DFT results

Ca2MnAlSe5 (space group Cmc21), 300 K by r2SCAN -> median free path ℓ of the phonons that carry heat 5.3 nm, median vg of heat-carrying phonons 1.7 km/s, median phonon lifetime (heat-carrying modes) 3.4 ps
Y5Sn2Ge2 (space group Cmce) by r2SCAN -> G 29.3 GPa, elastic modulus 76.3 GPa, Poisson's ratio (μ) 0.30, ρ 5.73 g/cm^3, bulk modulus B 63.1 GPa
TaMnPt2 (space group P4/mmm) by r2SCAN + SOC -> spin-only magnetisation 0.39 T
ZnMn2Ti3(PO4)6 (space group R3), (01-12) surface by r2SCAN -> surface energy per unit area 0.7 J/m²
Pt2CoNiCu2Al4 (space group Cm) by PET-OMat-S (machine-learned potential) -> bulk modulus B0 142 GPa
Zn2GeSiP4 (space group I-4), O on P's site by r2SCAN with HSE06 band edges -> (+/0) level relative to the valence band maximum 0.88 eV, (+/0) level's depth below the conduction band minimum 1.01 eV, (0/-) level relative to the valence band maximum 0.99 eV, (0/-) level's depth below the conduction band minimum 0.90 eV
β-WP2(010) on a cubic InAs(100) substrate by r2SCAN+rVV10 with HSE06 band edges (remark: this method failed a lab check: a barrier's change between two metals on one substrate) -> n-type barrier height -0.16 eV, p-type barrier height 0.45 eV
Heusler Co2NbAl (space group Fm-3m) by r2SCAN -> G 111 GPa, elastic modulus 281 GPa
NaSr3Be3(BO3)3F4 (space group R3m) by r2SCAN (remark: signs depend on the cell's orientation) -> piezoelectric tensor component e15 -0.22 C/m², piezoelectric tensor component e22 0.74 C/m², piezoelectric tensor component e31 0.10 C/m², piezoelectric tensor component e33 0.00 C/m²
Y3Au3Bi4 (space group I-43d), yttrium vacancy defect (Vac_Y) by r2SCAN+rVV10 with HSE06 band edges (remark: further charges may be stable) -> zero-phonon line for electron capture in charge state -1 0.39 eV, reorganisation energy λ for electron capture by a centre of charge -1 0.55 eV, mean energy of the phonons coupled to electron capture by a center of charge -1 4 meV, lower limit of the Huang-Rhys parameter for electron capture at q = -1 139.3, classical electron capture barrier ΔEb (initial charge -1) 0.01 eV
Ac2Pu2O7 (space group Fd-3m) by r2SCAN -> average electron effective mass 12.00 m₀
Rb2YScSe4 (space group P2/m), -1.2% uniaxial strain parallel to [001] by PBEsol -> lowest ω_opt(Γ) (< 0 if imaginary) 58.68 cm^-1, one-third of the trace of the high-frequency dielectric tensor 6.174, directionally averaged long-wavelength refractive index 2.485